DFT results

crystal & space group & case & method & remark & E_form (EF at midgap) [eV] \\
\hline
Sr2P6O17 & P21, #4 & vacant O site, lattice site 2a (0.46 0.52 0.56), growth environment most favourable for its incorporation & r²SCAN with HSE06 band edges & further charges may be stable & 1.11 \\
NaLi2CuBr4 & I-42m & interstitial H, in the growth that favours it most & r²SCAN+rVV10 with HSE06 band edges & - & 1.66 \\